Task: estimate the HSE06+BSE result for tetragonal scheelite LuNbO₄ (remark: doubtful).
Answer: binding energy of the lowest direct exciton 1.023 eV, energy of the lowest bright exciton 4.826 eV and refractive index at 589 nm with excitons 2.166

In experiments on KNbO3 (Amm2), the refractive index is 2.3.
Q: What does HSE06+BSE give for KNbO₃ [R-3]?
A: The binding energy of the lowest direct exciton is 1.341 eV, the energy of the lowest bright exciton is 4.498 eV and the refractive index at 589 nm with excitons is 2.066.

Task: estimate the HSE06+BSE result for a two-dimensional (2D) nanosheet of GaS₂ [P-1] (1 layer thick).
Answer: binding energy of the lowest direct exciton 1.175 eV

Task: estimate the HSE06+BSE result for CS₂ [P4₂/mnm].
Answer: binding energy of the lowest direct exciton 2.204 eV and energy of the lowest bright exciton 3.100 eV